DFT results

RaGe₆N₈ (Imm2) / DFT-r2SCAN / calculated least direct gap with spin-orbit coupling 3.72 eV